DFT results

formula; symmetry; theory; result
Ba2PdZn6Al; R-3m; r2SCAN meta-GGA; resistivity times mean free path along worst axis 25.1 ×10⁻¹⁶ Ω m²
Mg2HfPd2; Cmmm; r2SCAN meta-GGA; resistivity times mean free path along worst axis 12.7 ×10⁻¹⁶ Ω m²
LaCo2SbAs; P4/nmm; r2SCAN meta-GGA; "resistivity times mean free path along worst axis 64.1 ×10⁻¹⁶ Ω m²; spin polarisation of current 26 %"
RuRh; P-3m1; r2SCAN meta-GGA; resistivity times mean free path along worst axis 7.77 ×10⁻¹⁶ Ω m²
Zr2In; C2/m; r2SCAN meta-GGA; resistivity times mean free path along worst axis 44.1 ×10⁻¹⁶ Ω m²
Lu3Ir2Ge3; Cmcm; r2SCAN meta-GGA; resistivity times mean free path along worst axis 35.0 ×10⁻¹⁶ Ω m²
Y3Mg3Au2Al; P-62m; r2SCAN meta-GGA; resistivity times mean free path along worst axis 22.7 ×10⁻¹⁶ Ω m²
Ti2NiIrCu2Ga2; P-4m2; r2SCAN meta-GGA; resistivity times mean free path along worst axis 15.1 ×10⁻¹⁶ Ω m²
Sc2Hf3Si4; P21/c; r2SCAN meta-GGA; resistivity times mean free path along worst axis 27.8 ×10⁻¹⁶ Ω m²
Eu3Ga2; C2/c; r2SCAN meta-GGA; resistivity times mean free path along worst axis 54.1 ×10⁻¹⁶ Ω m²
CaYMg14; P-6m2; r2SCAN meta-GGA; resistivity times mean free path along worst axis 28.7 ×10⁻¹⁶ Ω m²
Y2RhSi; Amm2; r2SCAN meta-GGA; resistivity times mean free path along worst axis 39.9 ×10⁻¹⁶ Ω m²
La2PdPt4Sb3; P-4m2; r2SCAN meta-GGA; resistivity times mean free path along worst axis 67.5 ×10⁻¹⁶ Ω m²
Pd12Ag3Sb; P4/mmm; r2SCAN meta-GGA; "resistivity times mean free path along worst axis 13.4 ×10⁻¹⁶ Ω m²; spin polarisation of current 1 %"
Y2MgCBi; P4/mmm; r2SCAN meta-GGA; resistivity times mean free path along worst axis 23.7 ×10⁻¹⁶ Ω m²
Pt3Zn; Cmmm; r2SCAN meta-GGA; resistivity times mean free path along worst axis 8.12 ×10⁻¹⁶ Ω m²
Sr3Mg2Sn9; Immm; r2SCAN meta-GGA; resistivity times mean free path along worst axis 25.9 ×10⁻¹⁶ Ω m²
LaSc2Au3; P4/mmm; r2SCAN meta-GGA; "resistivity times mean free path along worst axis 30.5 ×10⁻¹⁶ Ω m²; spin polarisation of current -2 %"
ScRu2Si; Cmcm; r2SCAN meta-GGA; resistivity times mean free path along worst axis 32.4 ×10⁻¹⁶ Ω m²
Sr2Pt4Zn5; Fmmm; r2SCAN meta-GGA; resistivity times mean free path along worst axis 67.3 ×10⁻¹⁶ Ω m²
Ca2Pt2Sn3; C2/m; r2SCAN meta-GGA; resistivity times mean free path along worst axis 21.3 ×10⁻¹⁶ Ω m²
VSbO2; C2/m; r2SCAN+U; "resistivity times mean free path along worst axis 101 ×10⁻¹⁶ Ω m²; spin polarisation of current -19 %"
La3Pd7As4; C2/m; r2SCAN meta-GGA; resistivity times mean free path along worst axis 67.2 ×10⁻¹⁶ Ω m²
BaNbRuAs2; I-4m2; r2SCAN meta-GGA; resistivity times mean free path along worst axis 111 ×10⁻¹⁶ Ω m²